Calculated properties

We ran LDA on H$_{4}$I$_{8}$La$_{3}$Sc (Imm2) (remark: doubtful: it includes the strain energy of another functional's geometry) and found that its mixing energy relative to LaHI$_{2}$ and ScHI$_{2}$ in the P63/mmc structure is 28.49 meV/atom.